Computed values

Compound & Space group & Case & Theory & Remark & Result \\
\hline
Cu$_2$Ta$_4$O$_{11}$ (copper tantalum oxide) & C2/c & temperature: 300 & r2SCAN+U & - & maximum directional κ$_L$ at 300 K from the r2SCAN+U phonon Boltzmann transport equation 2.96 W m⁻¹ K⁻¹; orientation-averaged κ$_{ph}$ at 300 K with all elements monoisotopic (Boltzmann transport, r2SCAN with a Hubbard U correction) 2.17 W m⁻¹ K⁻¹; four-phonon contribution to the total scattering rate of heat-carrying phonons at 300 K (BTE, r2SCAN+U) 15.0 %; phonon mean free path at 50% cumulative lattice thermal conductivity at 300 K (BTE, r2SCAN+U) 4.5 nm; lattice thermal conductivity along the a axis at 300 K from the Boltzmann transport equation with r2SCAN+U 1.91 W m⁻¹ K⁻¹; lattice thermal conductivity along the b axis at 300 K (BTE, r2SCAN+U) 1.68 W m⁻¹ K⁻¹ \\
SrPbCu4O4 & P-1 & temperature: 300 & r2SCAN+U & - & maximum directional κ$_L$ at 300 K from the r2SCAN+U phonon Boltzmann transport equation 0.96 W m⁻¹ K⁻¹; orientation-averaged κ$_{ph}$ at 300 K with all elements monoisotopic (Boltzmann transport, r2SCAN with a Hubbard U correction) 0.85 W m⁻¹ K⁻¹; four-phonon contribution to the total scattering rate of heat-carrying phonons at 300 K (BTE, r2SCAN+U) 19.3 %; phonon mean free path at 50% cumulative lattice thermal conductivity at 300 K (BTE, r2SCAN+U) 4.5 nm; lattice thermal conductivity along the a axis at 300 K from the Boltzmann transport equation with r2SCAN+U 0.82 W m⁻¹ K⁻¹; lattice thermal conductivity along the b axis at 300 K (BTE, r2SCAN+U) 0.84 W m⁻¹ K⁻¹ \\
MgFe$_2$F$_6$ (magnesium iron fluoride) & Pnnm & temperature: 300 & r2SCAN+U & without scattering by spins & maximum directional κ$_L$ at 300 K from the r2SCAN+U phonon Boltzmann transport equation 7.03 W m⁻¹ K⁻¹; orientation-averaged κ$_{ph}$ at 300 K with all elements monoisotopic (Boltzmann transport, r2SCAN with a Hubbard U correction) 3.74 W m⁻¹ K⁻¹; lattice thermal conductivity along the a axis at 300 K from the Boltzmann transport equation with r2SCAN+U 1.41 W m⁻¹ K⁻¹; lattice thermal conductivity along the b axis at 300 K (BTE, r2SCAN+U) 2.72 W m⁻¹ K⁻¹; κ$_L$ along c at 300 K (r2SCAN+U, phonon BTE) 7.03 W m⁻¹ K⁻¹ \\